DFT results

DFT-r2SCAN run on CuV₃(PO₄)₆ (space group R3), O 1s core level, reference: IrO2, in space group 136 finished: binding energy EB (E_VBM = 0) = 528.56 eV, XPS chemical shift = -1.44 eV, initial-state BE shift = -2.97 eV, BE shift due to core-hole screening = 1.53 eV
DFT-HSE06 run on lanthanum yttrium oxide (space group Ibca), La 3d5/2 core level finished: binding energy EB (E_VBM = 0) = 826.47 eV
DFT-HSE06 run on Sr7Hf(BO3)6 (space group R-3), O 1s core level finished: binding energy EB (E_VBM = 0) = 527.27 eV
DFT-HSE06 run on orthorhombic lanthanum titanium trioxide, O 1s core level finished: binding energy EB (E_VBM = 0) = 529.33 eV
DFT-HSE06 run on thortveitite (Sc2Si2O7) (space group C2/m), O 1s core level finished: binding energy EB (E_VBM = 0) = 527.05 eV
DFT-HSE06 run on Zn2SnO4 (space group P4122), O 1s core level finished: binding energy EB (E_VBM = 0) = 526.92 eV
DFT-r2SCAN run on tetragonal yttrium niobate (space group I4₁/a), Nb 3d core level, reference: niobium, in space group 229 finished: binding energy EB (E_VBM = 0) = 204.44 eV, XPS chemical shift = 2.14 eV, initial-state BE shift = 0.15 eV, BE shift due to core-hole screening = 1.99 eV
DFT-r2SCAN run on 3R beta-copper(I) thiocyanate (space group R3m), S 2p core level, reference: 2H-TaS2, in space group 194 finished: binding energy EB (E_VBM = 0) = 164.08 eV, XPS chemical shift = 3.27 eV, initial-state BE shift = 1.98 eV, BE shift due to core-hole screening = 1.29 eV
DFT-HSE06 run on γ-GaSe (space group R3m), Ga 2p3/2 core level finished: binding energy EB (E_VBM = 0) = 1114.21 eV
DFT-r2SCAN run on MgScGaS₄ (space group Pnma), Mg 2p core level, reference: magnesium, in space group 194 finished: binding energy EB (E_VBM = 0) = 49.71 eV, XPS chemical shift = 0.21 eV, initial-state BE shift = -1.24 eV, BE shift due to core-hole screening = 1.45 eV
DFT-HSE06 run on In₃AlSb₄ (space group P4̄3m), Al 2p3/2 core level finished: binding energy EB (E_VBM = 0) = 73.16 eV
DFT-HSE06 run on tetragonal inverse spinel magnesium orthostannate, Mg 2p3/2 core level finished: binding energy EB (E_VBM = 0) = 46.57 eV
DFT-HSE06 run on Pb₃SnTe₄ (space group Pm3̄m), Sn 3d5/2 core level finished: binding energy EB (E_VBM = 0) = 483.38 eV
DFT-HSE06 run on TlPt₂Se₃ (space group P3̄m1), Tl 4f7/2 core level finished: binding energy EB (E_VBM = 0) = 116.46 eV
DFT-r2SCAN run on MgZnSi₂P₄ (space group I4̄), Zn 2p core level, reference: zinc, in space group 194 finished: binding energy EB (E_VBM = 0) = 1021.10 eV, XPS chemical shift = -0.70 eV, initial-state BE shift = -1.38 eV, BE shift due to core-hole screening = 0.68 eV
DFT-HSE06 run on ZnIn₄P₄S (space group R3m), S 2p3/2 core level finished: binding energy EB (E_VBM = 0) = 161.26 eV